Crystal; Space group; Functional; Result
tetragonal Rh2InH2; I4/mmm; DFT-r2SCAN; "density 10.28 g/cm³; cohesive energy 3.63 eV/atom; states at Fermi level 0.367 per eV per atom"
trigonal MgRh4Ir4; P-3m1; DFT-r2SCAN; "density 15.81 g/cm³; energy above competing phases 6 meV/atom; cohesive energy 5.92 eV/atom; states at Fermi level 0.82 per eV per atom"